Simulation summary

## YMn2GeSi [#107]
HSE12s results
remark: doubtful
unit cell volume: 189.3 Å³
number of formula units Z: 2